DFT results

We ran DFT (r2SCAN) on the (010) surface of Ca5Ga2N4 [Cmce] (ending in half a plane of Ca over N and Ga) and found that its work function is 3.0 eV. When the (121) surface of SrRuO3 [Pnma] is calculated with DFT (r2SCAN), the work function is 4.4 eV. When SrRuO3 (Pnma) is measured, the work function is 4.95 eV. When the Ta1 Te3 (041) surface [Cmcm, #63] (top layer Te, then Te, Ta and Te) is calculated with r²SCAN+rVV10, the work function is 5.1 eV. When the Nb3 Ni2 Si3 (130) surface [Cmcm, #63] (non-spin-polarized) is calculated with DFT (r2SCAN), the work function is 4.6 eV. We ran DFT (r2SCAN) on the (011) surface of SrAuZn2Al [Imm2] (ending in half a plane of Sr over Al) and found that its work function is 3.1 eV. When the Dy1 Zn5 (101̄1) surface [P6/mmm, #191] (top layer Zn, then Zn and DyZn₂) is calculated with DFT (r2SCAN), the work function is 4.4 eV. We ran r²SCAN+rVV10 on the (211) surface of SbTe3 [P4/mmm] and found that its work function is 4.7 eV. We ran r²SCAN+rVV10 on the Pt4 Si1 (113) surface [P4/nmm, #129] and found that its work function is 5.6 eV. We ran DFT (r2SCAN) on the Mn4 Ni1 (001) surface [I4/m, #87] and found that its work function is 3.7 eV. When a thin (001)-oriented layer of Sn1 Ta1 (thickness ≈ 11 Å, Ga substituted for the outermost Sn) is calculated with TM, the work function is 4.1 eV. When the (010) surface of WP2 [C2/m] (9.4 Å film) is calculated with DFT (r2SCAN), the work function is 4.9 eV. We ran DFT (r2SCAN) on the (001) surface of YMg10Ag2 [Fmmm] (ending in 2 Mg over 2 Mg and YAg2) and found that its work function is 3.6 eV. We ran DFT (r2SCAN) on the Ca2 Ni7 (0001) surface [R3̄m, #166] (top layer Ni, then Ca) and found that its work function is 3.3 eV. When the (111) surface of YPd2Sn [Fm-3m] (ending in half a plane of Sn over Pd) is calculated with DFT (r2SCAN), the work function is 4.5 eV. We ran DFT (r2SCAN) on the (110) surface of Nb8Os [I4/mmm] and found that its work function is 4.6 eV. When the Mo1 Se1 Ta1 (001) surface [P4/nmm, #129] is calculated with r²SCAN+rVV10, the work function is 3.8 eV.